Simulation summary

Formula & Symmetry & Functional & Remark & Magnetic moment [μB per formula unit] \\
\hline
cubic Cs$_{2}$MnCl$_{6}$ & No. 225 & PBEsol & other calculations of this phase find no net moment & 3.00 \\
hexagonal La$_{5}$CoGe$_{3}$ & No. 193 & PBE & - & 0.00 \\